Within r2SCAN+U, Cs2BaNpO5 (Immm) is found to have an energy above the ground-state hull of 30 meV atom⁻¹ and a mass density of 6.40 g/cc. Within r2SCAN shifted to the HSE06 gap, TlCdGaF₆ (Imma) is found to have an a-axis refractive index at 589 nm of 1.64, a RI at 589 nm (along b) of 1.63 and a refractive index at 589 nm for light polarized along c of 1.64. a Ti₅Se₄ (110) (I4/m)/Ni (100) (Fm3̄m) stack was studied in r2SCAN+rVV10, where its interfacial work of separation equals 2.19 J m⁻², its closest atomic contact across the interface equals 2.30 Å and its junction contact potential equals -1.41 eV. Mg₂MnMoO₆ (P1) was studied in r2SCAN+U and HSE06 (remark: signs depend on the cell's orientation), where its e11 equals -0.37 C/m², its e12 equals 0.17 C/m², its e13 equals 0.08 C/m², its e14 equals 0.20 C/m², its e15 equals 0.38 C/m² and its e16 equals -0.11 C/m².